DFT results

As measured, the interface of Si with Ge has a conduction band offset of 0.24 eV (in size, 298 K, n-Ge on p-Si heterojunction, capacitance-voltage) and a valence band offset of 0.4 eV (Ge's edge is the higher, (111) face, approximate, Ge deposited on Si(111) 7x7, photoemission). the junction between Ge and Si, strained to Si0.25Ge0.75 (110) was studied in HSE06 + spin-orbit coupling, where its conduction band offset Ec(second layer) − Ec(first layer) equals -0.428 eV, its valence band offset Ev(first layer) − Ev(second layer) equals 0.691 eV, its calculated band gap Eg of the first layer equals 0.646 eV and its calculated band gap Eg of the second layer equals 0.909 eV. Within PBEsol, tetragonal CuHg2ScSe4 [I-4, no. 82] (in the unit cell of CuHg2AlSe4) is found to have a min. optical phonon freq. at Γ (imag. as negative) of 15.58 cm-1. tetragonal SrPt2GeSi [P4/nmm, no. 129] was studied in r2SCAN, where its incompressibility equals 122 GPa. Within r²SCAN+rVV10, monoclinic SrLaI2Br2 [C2/c, no. 15] is found to have a La quadrupolar coupling magnitude of 40.6 MHz, a highest pure quadrupole resonance frequency of lanthanum of 8.56 MHz, a principal EFG component Vzz at the I site of 6.82 ×10²¹ V/m², an EFG asymmetry parameter η at the I site of 0.29, an I quadrupolar coupling magnitude of 113 MHz and a highest pure quadrupole resonance frequency of iodine of 33.5 MHz. Within r²SCAN+rVV10, 2H-VS2 is found to have a barrier height for layer gliding of 1.53 meV/Å^2 and an interlayer slip barrier (harder-to-shear interface if there are two) of 1.53 meV/Å^2. When BiCuS2 (Pnma) is measured, the formation enthalpy is -138.2 kJ/mol (298 K, EMF). When BiCuS2 (emplectite, Pnma) is measured, the density is 6.38 g/cm³ (298 K). Within r2SCAN, monoclinic BiCuS2 [Pm, no. 6] is found to have an energy above the convex hull of 55 meV per atom, a cohesive energy per atom of 3.33 eV/atom, a D_calc of 6.25 g/cm^3 and a spin-orbit-corrected formation energy per atom of -0.246 eV/atom. monoclinic Ba2Mg3Ga2 [C2/m, no. 12] was studied in r2SCAN, where its elastic stiffness C11 equals 52.5 GPa, its elastic stiffness C12 equals 23.0 GPa, its elastic stiffness C13 equals 13.1 GPa, its elastic stiffness C22 equals 59.0 GPa, its elastic stiffness C23 equals 16.5 GPa and its elastic stiffness C33 equals 51.9 GPa. Within r2SCAN, tetragonal Ba2Pd3Ga4Ge [P-4m2, no. 115] is found to have a width of the photon-energy range with hyperbolic dispersion of 0.00 eV and a mean interband ε″ (800–2500 nm) of 42. Within r²SCAN with HSE06 band edges, vanadium replacing Ti in orthorhombic Ca2TiO4 [Pnma, no. 62] (at the defect's most favorable μ limit) is found to have a defect formation energy ΔHD,q (q = +1, EF = EV) of -3.67 eV and a defect formation energy ΔHD,q (q = -1, EF = EV) of 4.91 eV. Within r²SCAN+rVV10, monoclinic Cs3Bi2UTe6 [C2/m, no. 12] is found to have an absolute value of the spin moment μS at the U site (SOC included) of 2.64 Bohr magnetons. Within SCAN0, monoclinic ordered Mg0.25Hg0.75Se [C2/m, no. 12] is found to have a calculated direct band gap of 1.954 eV. B substituting for Si at the NiSi2(001)/Si(001) interface (1.69×10¹⁴ cm⁻²) was studied in HSE06 (remark: a nearly equal site gives another shift; an idealized interface; the same calculation in r2SCAN failed its lab check), where its total energy with the impurity replacing Si in the interior of Si minus that with it at the main interface site equals 0.82 eV, its energy change on moving the impurity from the main interface site to a substitutional site in the third atomic layer of Si equals 0.09 eV, its energy difference ΔE (substitutional site in the 2nd Si atomic plane minus main interfacial site) equals 0.00 eV and its relative energy (Si site in bulk-like NiSi2 vs. main interface site) equals 1.04 eV.